Simulation summary

r²SCAN+rVV10 gives Sn(SCN)2 (P-1) a magnetic moment per formula unit of 0.00 μB.

hybrid DFT (HSE06) gives InAl4P5 (I-4) a magnetic moment per formula unit of 0.00 μB.